DFT results

Zn2GaAlSb2Se2 (P21) | r2SCAN+rVV10 | unit cell volume (16 atoms): 408.2 Å³
Sc4Mn3Ga16 intermetallic (P4/mmm, no. 123) | GGA-PBE | unit cell volume: 391.9 Å³ | number of formula units Z: 1 | volume per atom: 17.04 Å³
scheelite-type VYO4 | GGA-PBEsol | volume of the unit cell: 278.9 Å³ | number of atoms in the cell: 24
V2Nb2CN3 (P4mm) | PET-OMAD-S (machine-learned potential) | unit-cell volume (8 atoms): 77.74 Å³ | volume per atom: 9.717 Å³
Sc4GaC2Pb (P-6m2, no. 187) | HSE | unit-cell volume (Z = 1): 143.9 Å³ | volume per atom: 17.98 Å³
Sc3Pt2AuSnSb2 (P3m1) | r²SCAN | unit cell volume: 195.7 Å³ | number of atoms in the cell: 9
OsO4 (C2/c) | rVV10 | unit cell volume: 308.0 Å³ | number of formula units Z: 4
iridium palladium zinc boride (Ir8PdZnB6) (Pmmm, no. 47) | r²SCAN | cell volume V (Z = 1): 185.4 Å³
BeSeO4 (I-4) | r²SCAN | cell volume V (Z = 2): 154.3 Å³ | volume per atom: 12.86 Å³
Ca3MgZn2N2Sb2 (Pm) | GGA-PBEsol | volume of the conventional unit cell (Z = 1): 199.9 Å³
cobalt nickel gallium germanide (CoNiGa2Ge) (P3m1, no. 156) | r²SCAN | volume of the unit cell (5 atoms): 67.20 Å³
Ga4NAs3 (Pmm2, no. 25) | GFN1-xTB (tight binding) | unit-cell volume (8 atoms): 165.6 Å³